Computed values

ZnInGaTe₂Se₂ (P1), holes in the valence band; HSE06 with spin–orbit coupling; Seebeck coefficient at 600 K (doping 1e+18 per cm³): 582 μV/K; Seebeck coefficient at 600 K (doping 1e+19 per cm³): 386 μV/K; Seebeck coefficient at 600 K (doping 1e+20 per cm³): 211 μV/K; Seebeck coefficient at 600 K (doping 1e+21 per cm³): 90 μV/K
Cu₂AsS₃ (Cmc2₁); r2SCAN; bulk modulus: 61 GPa